DFT results

We ran r2SCAN on Ba2NiPdN (P4/mmm, No. 123) and found that its ε2 at 0.5 eV excluding the intraband (Drude) term is 13, its ε2 at 0.75 eV excluding the intraband (Drude) term is 10, its ε2 at 1 eV excluding the intraband (Drude) term is 15, its ε2 at 1.25 eV excluding the intraband (Drude) term is 13, its ε2 at 1.5 eV excluding the intraband (Drude) term is 10 and its ε2 at 2 eV excluding the intraband (Drude) term is 13. We ran r2SCAN on Ba5Rh2Pd2Ge4H5F (I-4m2, No. 119) and found that its theoretical density is 5.91 g/cm3, its ΔE vs. competing phases is 46 meV/atom, its E_coh per atom is 3.98 eV per atom and its D(EF) is 0.35 per eV per atom. We ran r2SCAN+U on CrV(PO4)2 (P1, No. 1) and found that its rate of change of the band gap with pressure is 35.0 meV/GPa, its calculated hydrostatic deformation potential of the gap (dE_g/dlnV) is -5.63 eV, its calculated slope of the minimum direct gap vs. ln(V/V0) is -5.78 eV, its d ln M/d ln V is 0.27 and its hydrostatic bulk modulus is 161 GPa. When holes in silver(I) hexafluoroarsenate (R-3, No. 148) is calculated with r2SCAN+SOC (remark: The holes are so heavy that they may hop rather than move in bands, which the calculation assumes), the Seebeck coefficient at 900 K and a carrier concentration of 1e+18 cm⁻³ is 904 uV/K, the Seebeck coefficient at 900 K and a carrier concentration of 1e+19 cm⁻³ is 706 uV/K, the Seebeck coefficient at 900 K and a carrier concentration of 1e+20 cm⁻³ is 507 uV/K and the Seebeck coefficient at 900 K and a carrier concentration of 1e+21 cm⁻³ is 306 uV/K. When Ba3Mg2Sb4 (C2/m, No. 12) is calculated with r2SCAN+rVV10, the closest Sb–Sb contact distance is 2.84 Å, the NN Mg–Sb separation is 2.87 Å and the NN Ba–Sb separation is 3.47 Å. We ran HISS on Cr2Co5Ir (I4/mmm, No. 139) (remark: doubtful: the cell isn't fully relaxed) and found that its calculated VBM–CBM gap is 0.00 eV. When CsYHgSe3 (Cmcm, No. 63) is calculated with r2SCAN+rVV10 shifted to the HSE06 gap, the calculated blueshift of the absorption onset from the bandgap is 0.10 eV, the direct absorption edge (α = 10 μm⁻¹) is 3.25 eV, the absorption coefficient at 589 nm from direct transitions is 0.00 per μm and the ideal PCE at 0.5 μm absorber thickness (direct transitions only) is 13.2 %. When LaGeH (Cmcm, No. 63) is calculated with HSE06, the calculated VBM–CBM gap is 0.00 eV.